Calculated properties

r²SCAN predicts that monoclinic Sr₃ZnSi₂O₈ in C2/c has a unit cell volume (Z = 4) of 719.0 Å³. r2SCAN+rVV10 gives monoclinic Ga₆SnTe₁₀ in C2 a cell volume of 2158 Å³ and a number of atoms in the cell of 68. PET-OMat-S (machine-learned potential) predicts that orthorhombic SrAs in Immm has a unit-cell volume (Z = 4) of 266.4 Å³. BLYP predicts that cubic Cs₂TeI₆ in Fm3̄m has a volume of the conventional unit cell of 2018 Å³ and a number of formula units Z of 4. r2SCAN+rVV10 gives tetragonal ordered Mg₀.₂₅Hg₀.₂₅Cd₀.₅Se in I4̄2m a volume of the conventional unit cell of 446.4 Å³ and a number of atoms in the cell of 16. HSE03 predicts that monoclinic Rh₈AgAu in P2/m has a cell volume V of 142.7 Å³ and a number of atoms in the cell of 10. vdW-DF-cx predicts that tetragonal Al₃P₂Bi in P4̄m2 has a cell volume V of 292.3 Å³, a number of atoms in the cell of 12 and a volume per atom of 24.35 Å³. PBE+U predicts that orthorhombic NaSrMnO₃ in Cmce has a unit cell volume (48 atoms) of 751.7 Å³. GGA-PBEsol gives monoclinic TiB in P2₁/m a cell volume (Z = 2) of 41.53 Å³. r²SCAN predicts that Ta4Ru2NiPdSn4 in I-4 has a unit cell volume (24 atoms) of 460.6 Å³ and a volume per atom of 19.19 Å³. r²SCAN gives tetragonal ZrAu₅Zn₄ in P4/mmm a cell volume V of 164.4 Å³ and a number of formula units Z of 1. r²SCAN gives trigonal Rb₄WRe₂O₁₂ in P3̄ a unit cell volume (38 atoms) of 744.8 Å³. PET-OMat-S (machine-learned potential) gives rhombohedral LaSn₂BiO₆ in R3̄ a unit cell volume (hexagonal axes, 30 atoms) of 528.6 Å³. HSE06+D3 gives tetragonal HfPtO₄ in I4₁md a volume of the conventional unit cell of 277.3 Å³ and a number of atoms in the cell of 24. r²SCAN predicts that orthorhombic RbNbB₂O₆ in Cmc2₁ has a unit cell volume (40 atoms) of 614.0 Å³. r²SCAN gives orthorhombic TaMoC in P2₁2₁2 a unit-cell volume of 156.5 Å³, a number of atoms in the cell of 12 and a volume per atom of 13.04 Å³. GGA-PBE predicts that cubic Mg₂Ni₄Ag₆B in Fd3̄m has a cell volume V (104 atoms) of 1583 Å³. r²SCAN gives triclinic Sr₃LaScN₄ in P1̄ a cell volume V of 350.1 Å³ and a number of atoms in the cell of 18. revPBE gives InGa5P5As in P3m1 a unit-cell volume of 275.5 Å³ and a number of atoms in the cell of 12. r²SCAN predicts that Ce3MnAlS7 in P63 has a cell volume V of 539.5 Å³ and a number of atoms in the cell of 24. PBE+D3(BJ) gives cubic Na₃SbS₄ a cell volume of 355.6 Å³, a number of formula units Z of 2 and a volume per atom of 22.22 Å³. r²SCAN gives LiMg2F5 in Cc a unit cell volume (32 atoms) of 338.2 Å³ and a volume per atom of 10.57 Å³. r²SCAN predicts that In6GaAs6Sb in R3m has a unit cell volume (hexagonal axes, 42 atoms) of 1203 Å³. MS1 gives cubic CoFe₇ in Fm3̄m (remark: doubtful: the run may have ended in a false, metastable or unconverged electronic or spin state) a unit-cell volume (Z = 4) of 352.1 Å³ and a volume per atom of 11.00 Å³. r²SCAN predicts that GaAl4N5 in Cc has a unit cell volume of 424.0 Å³ and a number of atoms in the cell of 40. r2SCAN+rVV10 predicts that monoclinic CuAl₂Sn₂P₅ in C2 has a unit cell volume (Z = 8) of 1725 Å³. r2SCAN+rVV10 gives fcc Ca in Fm3̄m a conventional cell volume of 170.6 Å³ and a number of atoms in the cell of 4. r²SCAN gives rhombohedral NaGeCl₃ in R3c a volume of the conventional unit cell (hexagonal axes) of 895.2 Å³ and a number of atoms in the cell of 30. r²SCAN gives tetragonal CaAg₂O₄ in I4₁/a a unit cell volume of 354.8 Å³ and a number of atoms in the cell of 28. r²SCAN predicts that monoclinic AgCuCdSnSe₄ in C2 has a unit-cell volume (Z = 2) of 419.7 Å³. HSE gives Cr2Ta2O11 in R-3m a unit cell volume (hexagonal axes, 45 atoms) of 722.7 Å³. GGA-PBEsol gives monoclinic Fe₆Ir₂RhAu₃ in C2/m a unit cell volume (Z = 2) of 325.2 Å³.